First-principles data

crystal; symmetry; case; theory; remark; result
SnSi2Ge3; Cm; -1% biaxial strain in the (001) plane; rVV10; -; "ΔE vs. the undeformed cell 2.000 meV atom⁻¹; mean biaxial stress (tension positive) -1.271 GPa"
CuAgIn2Se2Te2; P1; +0.75% shear strain between [010] and [100]; PBEsol+D3; -; "ΔE vs. the undeformed cell 0.110 meV atom⁻¹; shear stress σs 0.166 GPa"
Cu2CdSnSe3Te; Cm; -1.5% biaxial strain in the (010) plane, other dimensions held; DFT-PBEsol; -; "ΔE vs. the undeformed cell 4.990 meV atom⁻¹; mean biaxial stress (tension positive) -2.166 GPa"
InAl6N7; R3m; -0.5% uniaxial strain along [0001]; DFT (r2SCAN); -; "ΔE vs. the undeformed cell 0.365 meV atom⁻¹; uniaxial tensile stress (negative in compression) -2.099 GPa"
NbTe4 (niobium tetratelluride); P4/mcc; +1.5% biaxial strain in the (100) plane; DFT-PBEsol; -; "ΔE vs. the undeformed cell 2.683 meV atom⁻¹; mean biaxial stress (tension positive) 1.166 GPa"
MgZnSSe; R3m; -2.4% biaxial strain in the (10-10) plane, other dimensions held; PET-OMat-S+D3(BJ) (machine-learned potential); -; "ΔE vs. the undeformed cell 11.68 meV atom⁻¹; mean biaxial stress (tension positive) -3.634 GPa"
K2UO4 (potassium monouranate); I4/mmm; +2% biaxial strain in the (100) plane; r²SCAN+rVV10+SOC; -; "ΔE vs. the undeformed cell 6.778 meV atom⁻¹; mean biaxial stress (tension positive) 2.939 GPa"
Ti4AgAl5; P4/mmm; +1.6% uniaxial strain along [001]; EAM (force field); -; "ΔE vs. the undeformed cell 0.516 meV atom⁻¹; uniaxial tensile stress (negative in compression) 0.568 GPa"
FrLuSe2; R-3m; +1.6% biaxial strain in the (10-10) plane; DFT (r2SCAN); -; "ΔE vs. the undeformed cell 4.194 meV atom⁻¹; mean biaxial stress (tension positive) 1.281 GPa"
Fe4Ir; I4/m; +2.4% biaxial strain in the (100) plane; PET-OMat-S (machine-learned potential); -; "ΔE vs. the undeformed cell 11.25 meV atom⁻¹; mean biaxial stress (tension positive) 5.925 GPa"
Ti3Nb2V2N7; R3m; +2.25% biaxial strain in the (0001) plane; DFT-PBEsol; doubtful; ΔE vs. the undeformed cell 13.75 meV atom⁻¹
KCd2InSe4; I-42m; +1% biaxial strain in the (001) plane; DFT-PBEsol; doubtful: it relaxed to a cell whose proportions differ from the given one's by over 8%; "ΔE vs. the undeformed cell 0.221 meV atom⁻¹; mean biaxial stress (tension positive) 0.113 GPa"
Ba3Sc2Cr2As2O5; I4/mmm; -3% biaxial strain in the (100) plane, other dimensions held; DFT (r2SCAN); doubtful: two programs disagree under PBEsol; ΔE vs. the undeformed cell 20.63 meV atom⁻¹
Ta3Nb4; I4/mmm; +1.5% biaxial strain in the (110) plane; PET-OMat-S (machine-learned potential); -; "ΔE vs. the undeformed cell 1.831 meV atom⁻¹; mean biaxial stress (tension positive) 1.262 GPa"
ScAlPAs; R3m; -0.5% biaxial strain in the (11-20) plane; DFT (r2SCAN); -; "ΔE vs. the undeformed cell 0.447 meV atom⁻¹; mean biaxial stress (tension positive) -0.586 GPa"
Cs3RbAu2P2; Pm; +3% biaxial strain in the (001) plane; r²SCAN+SOC; -; "ΔE vs. the undeformed cell 2.673 meV atom⁻¹; mean biaxial stress (tension positive) 0.380 GPa"
Pu3Sn; P4mm; +0.5% biaxial strain in the (100) plane; MACE-MPA-0 (machine-learned potential); doubtful; "ΔE vs. the undeformed cell 0.306 meV atom⁻¹; mean biaxial stress (tension positive) 0.377 GPa"
zinc-blende HgSe; F-43m; -1.5% uniaxial strain along [111]; Stillinger-Weber (force field); -; "ΔE vs. the undeformed cell 1.178 meV atom⁻¹; uniaxial tensile stress (negative in compression) -0.885 GPa"
CoSn2 (cobalt distannide); Fm-3m; -1% biaxial strain in the (001) plane; MACE-MPA-0 (machine-learned potential); -; "ΔE vs. the undeformed cell 2.297 meV atom⁻¹; mean biaxial stress (tension positive) -1.914 GPa"
β-As2Te3; R-3m; +2.25% biaxial strain in the (0001) plane, other dimensions held; PET-OMat-S+D3(BJ) (machine-learned potential); -; "ΔE vs. the undeformed cell 9.270 meV atom⁻¹; mean biaxial stress (tension positive) 2.291 GPa"
wurtzite indium monophosphide; -; -2.4% biaxial strain in the (11-20) plane; Vashishta (force field); -; "ΔE vs. the undeformed cell 9.844 meV atom⁻¹; mean biaxial stress (tension positive) -2.416 GPa"
Sn3SeS5; P3m1; +1.5% biaxial strain in the (0001) plane; PET-MAD-S 1.6+D3(BJ) (machine-learned potential); -; "ΔE vs. the undeformed cell 5.108 meV atom⁻¹; mean biaxial stress (tension positive) 2.275 GPa"
chalcopyrite cadmium germanium diphosphide; I-42d; -0.5% uniaxial strain along [001]; DFT (r2SCAN); -; "ΔE vs. the undeformed cell 0.104 meV atom⁻¹; uniaxial tensile stress (negative in compression) -0.294 GPa"
Cu2CdSiS4; Pmn21; +1.5% uniaxial strain along [010]; DFT-PBEsol; -; "ΔE vs. the undeformed cell 1.068 meV atom⁻¹; uniaxial tensile stress (negative in compression) 1.229 GPa"
beta-cristobalite silicon(IV) oxide; I-42d; +1.6% biaxial strain in the (001) plane; non-SCC DFTB (tight binding); -; "ΔE vs. the undeformed cell 0.891 meV atom⁻¹; mean biaxial stress (tension positive) 0.634 GPa"
RbVBr3; P63/mmc; -1.5% uniaxial strain along [1-100]; MACE-MPA-0 (machine-learned potential); -; "ΔE vs. the undeformed cell 0.567 meV atom⁻¹; uniaxial tensile stress (negative in compression) -0.376 GPa"
Mg3NSb; Pm-3m; -0.8% biaxial strain in the (001) plane; DFT (r2SCAN); -; "ΔE vs. the undeformed cell 1.242 meV atom⁻¹; mean biaxial stress (tension positive) -1.487 GPa"
SrPb2SnTe3S; Pm; -1% uniaxial strain along [100]; PET-OMAD-S (machine-learned potential); -; "ΔE vs. the undeformed cell 0.308 meV atom⁻¹; uniaxial tensile stress (negative in compression) -0.310 GPa"
BaCaAg2As2; P-3m1; +1.5% uniaxial strain along [11-20], other dimensions held; DFT (r2SCAN); -; "ΔE vs. the undeformed cell 2.073 meV atom⁻¹; uniaxial tensile stress (negative in compression) 1.851 GPa"
MgHgSe2; P-4m2; +1.2% biaxial strain in the (001) plane; DFT (r2SCAN); -; "ΔE vs. the undeformed cell 1.016 meV atom⁻¹; mean biaxial stress (tension positive) 0.493 GPa"
In4AlSb3P2; Cm; -0.5% biaxial strain in the (001) plane; DFT-PBEsol; -; "ΔE vs. the undeformed cell 0.364 meV atom⁻¹; mean biaxial stress (tension positive) -0.399 GPa"
tetragonal strontium hafnium oxide; I4/mcm; -1.5% uniaxial strain along [110]; DFT-PBEsol; -; "ΔE vs. the undeformed cell 2.837 meV atom⁻¹; uniaxial tensile stress (negative in compression) -4.314 GPa"